Simulation summary

monoclinic B$_{5}$N$_{2}$PAs$_{2}$ (#8)
functional: r²SCAN
ΔE$_{f}$: -0.10 eV/atom

Ir3Au (R-3m)
functional: HSE
remark: doubtful: it includes the strain energy of another functional's geometry
ΔE$_{f}$: 0.21 eV/atom

orthorhombic VNiPd (#59)
functional: r²SCAN
ΔE$_{f}$: -0.22 eV/atom

tetragonal Ba$_{2}$MgCu$_{3}$Sb$_{4}$ (#115)
functional: GGA-PBEsol
ΔE$_{f}$: -0.56 eV/atom

Sn6SSe3Te2 (Pmm2)
functional: MS2
remark: doubtful: it includes the strain energy of another functional's geometry
ΔE$_{f}$: -0.33 eV/atom

monoclinic Al$_{2}$Se$_{3}$S$_{2}$ (#8)
functional: r²SCAN+rVV10
remark: doubtful: it includes the strain energy of another functional's geometry
ΔE$_{f}$: -0.69 eV/atom

monoclinic C$_{12}$H$_{10}$N$_{2}$O$_{5}$Pb (#9)
functional: r²SCAN+rVV10
ΔE$_{f}$: -0.39 eV/atom

tetragonal Sc$_{4}$IrZn$_{3}$ (#123)
functional: r²SCAN
ΔE$_{f}$: -0.59 eV/atom

rhombohedral InSbSe$_{2}$ (#160)
functional: HSE
remark: doubtful: it includes the strain energy of another functional's geometry
ΔE$_{f}$: -0.26 eV/atom

Sc5SiS4 (I4/m)
functional: GGA-PBEsol
ΔE$_{f}$: -1.79 eV/atom

tetragonal AgAu$_{5}$TaNbS$_{8}$ (#115)
functional: AM05
ΔE$_{f}$: -0.35 eV/atom

orthorhombic MnAgZn$_{3}$ (#63)
functional: r²SCAN
ΔE$_{f}$: -0.08 eV/atom